compound & symmetry & method & result \\
\hline
ordered Ta0.25Nb0.75Ni2Cu & Fmm2 & PET-OMat-S (machine-learned potential) & conventional cell volume (64 atoms) 812.3 Å³ \\
K2OsO2Cl4 & I4/mmm & HSE06 & volume of the conventional unit cell (18 atoms) 449.7 Å³ \\